r2SCAN+rVV10 run on Ga2SnSiS6 in Fdd2 finished: net magnetic moment = 0.00 μB per formula unit
r²SCAN run on Ba3TaRu2O9 in P4/mmm (remark: not the ground state) finished: total magnetic moment = 3.20 μB per formula unit
HSE06 run on MnCo5Sb in P4/mmm (remark: another spin order may be lower) finished: magnetic moment per formula unit = 12.94 μB
r²SCAN run on Cu2MgTiO4 in P2/c finished: total magnetic moment per formula unit = 0.00 μB
HSE06 run on Li5CuS3 in Amm2 finished: total magnetization per formula unit = 0.00 Bohr magnetons
GGA-PBEsol run on NiAu in R-3m finished: net magnetic moment = 0.40 μB/formula unit
r²SCAN run on HfTa2C2 in P-3m1 finished: magnetic moment per formula unit = 0.00 μB
r2SCAN+rVV10 run on Y6RuBi2 in P-62m finished: net moment per formula unit = 2.81 μB
LDA+U run on SrMn2Cl6 in P-31m (remark: other calculations of this phase find no net moment) finished: total magnetic moment = 10.00 μB per formula unit
r²SCAN run on yttrium borate (YBO3) in Cmcm finished: magnetic moment per formula unit = 0.00 μB
r²SCAN run on copper(II) stannate (CuSnO3) in Cc finished: magnetic moment = 0.00 μB/formula unit
GGA-PBEsol run on CoNiCu in I4mm (remark: another spin order may be lower) finished: total spin moment = 2.20 μB/formula unit
r²SCAN run on BaPbNi2O6 in P312 (remark: the magnetic order is undecided) finished: total magnetic moment = 2.0 μB per formula unit
r2SCAN+rVV10 run on CrTiV2O6 in R3 finished: magnetic moment = 2.0 μB/formula unit
r²SCAN run on La2MgSi2 in P4/mbm finished: magnetic moment = 0.00 μB/formula unit
r2SCAN+rVV10 run on NaInSb2 in Aem2 finished: total magnetic moment = 0.00 μB per formula unit